crystal	symmetry	method	result
MoCu4Al3	P4/mmm	r2SCAN+rVV10	unit cell volume 103.8 Å³; number of atoms in the cell 8
C₂In₂NbZr₃	No. 156	r2SCAN+rVV10	unit cell volume 140.3 Å³; number of atoms in the cell 8
Sc11Ir4	Fm-3m	DFT (r2SCAN)	unit cell volume (Z = 8) 2380 Å³
gallium sesquiselenide (Ga₂Se₃)	No. 109	SOGGA	unit cell volume 540.5 Å³; number of formula units Z 4
indium(II) telluride (InTe)	No. 140	DFT (LDA)	unit cell volume 481.1 Å³; number of formula units Z 8; volume per atom 30.07 Å³
molybdenum mononitride (MoN)	No. 189	DFT (PBEsol)	unit cell volume 63.52 Å³; number of atoms in the cell 6; volume per atom 10.59 Å³
ordered In₀.₄Al₀.₆Sb	No. 160	DFT (PBEsol)	unit cell volume (hexagonal axes, 30 atoms) 937.5 Å³; volume per atom 31.25 Å³
AlAs₂Ga₅PSb₃	No. 6	PET-OMat-S (machine-learned potential)	unit cell volume (12 atoms) 315.2 Å³
Hg₃Mg₂SSe₄	No. 8	DFT (PBEsol)	unit cell volume 542.1 Å³; number of formula units Z 2
Sc₂Si₄Y	No. 71	DFT (r2SCAN)	unit cell volume (14 atoms) 257.9 Å³; volume per atom 18.42 Å³
HfO2	Pca21	DFT (r2SCAN)	unit cell volume 131.7 Å³; number of formula units Z 4
Rb2WO3(TeO3)	P213	hybrid DFT (HSE06)	unit cell volume (40 atoms) 676.8 Å³
Ba₃FeNi₂O₈	No. 11	r2SCAN+U	unit cell volume 387.0 Å³; number of formula units Z 2; volume per atom 13.82 Å³
CuDyGe	No. 186	DFT (LDA)	unit cell volume 105.0 Å³; number of formula units Z 2
AgAlGe₂La	No. 119	PBEsol+D3	unit cell volume (Z = 2) 198.1 Å³
C₄Hf₅N₂Zr	No. 12	DFT (r2SCAN)	unit cell volume 294.2 Å³; number of atoms in the cell 24; volume per atom 12.26 Å³